First-principles data

Within r2SCAN+rVV10, Sr₂ZnN₂(001) (I4/mmm) deposited on cadmium selenide (100) (F-43m) is found to have a work of separation W_sep of 0.93 J/m^2, a shortest distance across the interface of 2.16 Å and an interface dipole of -2.46 eV.

aluminum(111) (Fm-3m) deposited on niobium nitride (10-10) (P-6m2) was studied in r2SCAN+rVV10, where its work of separation W_sep equals 2.11 J/m^2, its shortest distance across the interface equals 1.88 Å and its contact potential difference Φ(Al) − Φ(NbN) equals -1.47 eV.

Within r2SCAN+rVV10, HoHg(110) (Pm-3m) deposited on TbZn(110) (Pm-3m) is found to have a work of separation W_sep of 2.48 J/m^2, a shortest distance across the interface of 3.10 Å and a contact potential difference Φ(HoHg) − Φ(TbZn) of 0.106 eV.

Within r2SCAN+rVV10, P63/mmc Hf(0001) on I4/mcm Zr2Ni(101) is found to have a work of separation W_sep of 3.41 J/m^2, a shortest distance across the interface of 2.54 Å and a contact potential difference Φ(Hf) − Φ(Zr₂Ni) of 0.98 eV.

Within r2SCAN+rVV10, Ni₃Sn₄(100) (C2/m) deposited on yttrium oxyfluoride (0001) (R-3m) (remark: this method failed a lab check: work of separation) is found to have a work of separation W_sep of 0.58 J/m^2.

the silver(111)/fluorite-structured calcium fluoride (110) interface was studied in r2SCAN+rVV10 (remark: this method failed a lab check: a work of adhesion's change between two substrates), where its work of separation W_sep equals 0.45 J/m^2, its work of adhesion (lesser of the work of separation and twice the metal surface energy) equals 0.45 J/m^2 and its θ_c equals 129 degrees.

Within r2SCAN+rVV10, hafnium nitride (100) (Fm-3m) deposited on tungsten diselenide (0001) (P6₃/mmc) (remark: this method failed a lab check: work of separation) is found to have a work of separation W_sep of 0.87 J/m^2.

Within r2SCAN+rVV10, lanthanum(0001) (P6₃/mmc) deposited on tantalum carbide (100) (Fm-3m) is found to have a work of separation W_sep of 2.39 J/m^2, a shortest distance across the interface of 2.58 Å and a contact potential difference Φ(La) − Φ(TaC) of -0.264 eV.

Within r2SCAN+rVV10, Zr₃O(0001) (R-3c) deposited on zirconium(0001) (P6₃/mmc) is found to have a work of separation W_sep of 4.10 J/m^2, a shortest distance across the interface of 3.16 Å and a contact potential difference Φ(Zr₃O) − Φ(Zr) of 0.0237 eV.

Within r2SCAN+rVV10, potassium bromate (11-20) (R3m) deposited on K₂PtS₂(011) (Immm) is found to have a work of separation W_sep of 0.315 J/m^2, a shortest distance across the interface of 2.63 Å and an interface dipole of -0.168 eV.

Within r2SCAN+rVV10, NbPd₃(112) (I4/mmm) deposited on La₄Ti₃O₁₂(0001) (R-3) (remark: this method failed a lab check: work of separation) is found to have a work of separation W_sep of 1.65 J/m^2.

Within r2SCAN+rVV10, F-43m NbFeSb(110) on I-42d CuInSe2(101), fit 2 is found to have a work of separation W_sep of 1.64 J/m^2, a shortest distance across the interface of 2.32 Å and an interface dipole of -0.849 eV.

I4/mcm Mo2B(101) on P3121 Te(10-10) was studied in r2SCAN+rVV10 (remark: this method failed a lab check: work of separation), where its work of separation W_sep equals 2.55 J/m^2.

Within r2SCAN+rVV10, the zinc(0001)/rock salt-structured potassium chloride (001) interface (remark: this method failed a lab check: a work of adhesion's change between two substrates) is found to have a work of separation W_sep of 0.32 J/m^2, a work of adhesion (lesser of the work of separation and twice the metal surface energy) of 0.32 J/m^2 and a θ_c of 117 degrees.

Within r2SCAN+rVV10, ruthenium aluminide (100) (Pm-3m) deposited on gallium nitride (100) (F-43m) (remark: this method failed a lab check: work of separation) is found to have a work of separation W_sep of 5.16 J/m^2.

Within r2SCAN+rVV10, Fm-3m LiF(100) on P63/mmc InSe(0001) is found to have a work of separation W_sep of 0.204 J/m^2, a shortest distance across the interface of 3.10 Å and an interface dipole of 0.187 eV.